When Al₄NiCe (Cmcm, No. 63) is calculated with r2SCAN, the ⟨q_Bader⟩(Ce) is 1.16 e, the ⟨q_Bader⟩(Ni) is -3.49 e and the ⟨q_Bader⟩(Al) is 0.58 e.